NaBO2 in Cmc21 by r²SCAN -> volume of the unit cell (16 atoms) 180.0 Å³
CuV2O6 in P-1 by r²SCAN+U -> volume of the unit cell 110.6 Å³, number of atoms in the cell 9
CsTi2ZnSb5 in Cmmm by r²SCAN+rVV10 -> volume of the unit cell (Z = 2) 513.5 Å³, volume per atom 28.53 Å³
fcc Ir in Fm-3m by PBEsol -> volume of the unit cell 56.11 Å³, number of atoms in the cell 4, volume per atom 14.03 Å³
paraelectric LiNbO3 in R-3c by SevenNet-0 (machine-learned potential) -> volume of the unit cell (hexagonal axes, 30 atoms) 334.7 Å³
InMnVBr6 in P312 by r²SCAN -> volume of the unit cell 260.0 Å³, number of atoms in the cell 9, volume per atom 28.89 Å³
CdSnGeO5 in C2/c by MACE-MPA-0 (machine-learned potential) -> volume of the unit cell (32 atoms) 426.7 Å³
Sr3HfTiO7 in I4mm by MACE-MPA-0+D3(BJ) (machine-learned potential) -> volume of the unit cell (24 atoms) 333.5 Å³
diamond cubic Si in Fd-3m by PBE -> volume of the unit cell 163.5 Å³, number of atoms in the cell 8
Y2CuAl3 in P3m1 by r²SCAN -> volume of the unit cell (Z = 1) 123.7 Å³
Ni2Ge in P63/mmc by PBEsol -> volume of the unit cell (6 atoms) 68.56 Å³
Tl2Zn3RuF12 in R-3m by r²SCAN -> volume of the unit cell (hexagonal axes) 849.4 Å³, number of formula units Z 3, volume per atom 15.73 Å³
CuAg3O2 in R-3m by PBEsol -> volume of the unit cell (hexagonal axes) 289.5 Å³, number of formula units Z 3
AgGa2Sn in C2/c by r²SCAN -> volume of the unit cell (Z = 4) 332.6 Å³
La2AlO4 in I4/mmm by r²SCAN -> volume of the unit cell (Z = 22) 1964 Å³, volume per atom 12.75 Å³
In4C2SSe in I-4 by PET-OMAD-S (machine-learned potential) -> volume of the unit cell 338.5 Å³, number of formula units Z 2
Zr2AlN in R-3m by HSE06 -> volume of the unit cell (hexagonal axes) 195.0 Å³, number of formula units Z 3
ErCoAgB2 in I-4m2 by PET-OMat-S (machine-learned potential) -> volume of the unit cell (10 atoms) 125.8 Å³
Ba4LaBiSe4 in I4/m by r²SCAN -> volume of the unit cell (20 atoms) 737.4 Å³, volume per atom 36.87 Å³
Ga4Al3N4Sb3 in Cm by MACE-MPA-0 (machine-learned potential) (remark: doubtful: it relaxed to a cell whose proportions differ from the given one's by over 8%) -> volume of the unit cell (Z = 2) 478.8 Å³, volume per atom 17.10 Å³
LiMg4RhF12 in I41md by r²SCAN -> volume of the unit cell 785.5 Å³, number of atoms in the cell 72
NS2 in Im-3 by HSE06+D3(BJ) -> volume of the unit cell 733.4 Å³, number of formula units Z 12, volume per atom 20.37 Å³
KCaBr3 in R-3 by HSE06 -> volume of the unit cell (hexagonal axes) 1110 Å³, number of formula units Z 6
La2In2O2Se3S in Pmc21 by r²SCAN -> volume of the unit cell (Z = 2) 430.8 Å³